{"formula": "indium orthovanadate-III", "xc": "DFT-r2SCAN", "formation energy per atom [eV per atom]": -2.28}
{"formula": "Cu₂AlBSe₄", "sg": "Ama2", "xc": "DFT-r2SCAN", "formation energy per atom [eV per atom]": -0.42}
{"formula": "Sr₅CaO₆", "sg": "C2/m", "xc": "DFT-PBEsol", "formation energy per atom [eV per atom]": -2.83}
{"formula": "ordered CoIn₀.₅Ga₀.₅", "sg": "P4/mmm", "xc": "DFT-r2SCAN", "formation energy per atom [eV per atom]": 0.02}
{"formula": "SrCdAsI", "sg": "R3̄m", "case": "2D form, 1L", "xc": "PET-OMat-S+D3(BJ) (machine-learned potential)", "formation energy per atom [eV per atom]": -1.10}
{"formula": "Ti2Nb3B6", "sg": "Cmmm", "xc": "DFT-r2SCAN", "formation energy per atom [eV per atom]": -0.92}
{"formula": "PtSe₂ (platinum(IV) selenide)", "sg": "P3̄m1", "xc": "r2SCAN+D4", "formation energy per atom [eV per atom]": -0.45}
{"formula": "InGe₃N₅", "sg": "Cc", "xc": "DFT-r2SCAN", "formation energy per atom [eV per atom]": 0.04}
{"formula": "C₂₁H₁₅BrO", "sg": "P1̄", "xc": "r2SCAN+rVV10", "formation energy per atom [eV per atom]": 0.00}
{"formula": "Sr₂MgSbAs", "sg": "Cmc2₁", "xc": "WC", "formation energy per atom [eV per atom]": -1.11}
{"formula": "Co₃GaAl₃", "sg": "R3̄m", "xc": "DFT-r2SCAN", "formation energy per atom [eV per atom]": -0.35}
{"formula": "Mg2TaN3", "sg": "C2/c", "xc": "optB86b-vdW", "remark": "doubtful: it includes the strain energy of another functional's geometry", "formation energy per atom [eV per atom]": -1.29}
{"formula": "InSnTe₃", "sg": "P3̄1m", "xc": "r2SCAN+D3(BJ)", "formation energy per atom [eV per atom]": -0.27}
{"formula": "Ba₁.₁₂₅Sr₁.₈₇₅GeO", "sg": "Pnma", "case": "configurationally random alloy", "xc": "r2SCAN+rVV10", "formation energy per atom [eV per atom]": -1.59}
{"formula": "LaAg₃Sb₂", "sg": "P3̄m1", "xc": "DFT-r2SCAN", "formation energy per atom [eV per atom]": -0.50}
{"formula": "CdGeN2", "sg": "Pna21", "xc": "r2SCANh", "formation energy per atom [eV per atom]": -0.11}
{"formula": "LaHfIr₂Al", "sg": "I4̄m2", "xc": "DFT-r2SCAN", "formation energy per atom [eV per atom]": -0.94}
{"formula": "SrS", "sg": "Pm-3m", "xc": "PBE0", "formation energy per atom [eV per atom]": -2.05, "experiment": "SrS (Fm-3m): formation enthalpy -472.4 kJ/mol (298 K)"}
{"formula": "Ba₂AgCuTe₂F₂", "sg": "P4̄m2", "xc": "DFT (LDA)", "remark": "doubtful: it includes the strain energy of another functional's geometry", "formation energy per atom [eV per atom]": -1.98}
{"formula": "MgIn₂F₄", "sg": "P4₂/mbc", "xc": "r2SCAN+rVV10", "formation energy per atom [eV per atom]": -2.68}
{"formula": "SrPbS2", "sg": "P4/mmm", "xc": "DFT-PBEsol", "formation energy per atom [eV per atom]": -1.40}
{"formula": "Y3Cu3Si", "sg": "C2/m", "xc": "DFT-r2SCAN", "formation energy per atom [eV per atom]": -0.41}
{"formula": "Ce3PuN6", "sg": "P-1", "xc": "DFT-r2SCAN", "formation energy per atom [eV per atom]": -1.41}
{"formula": "ordered Sn₀.₅Ge₀.₅Se", "sg": "Pmn2₁", "xc": "r2SCAN+rVV10", "formation energy per atom [eV per atom]": -0.34}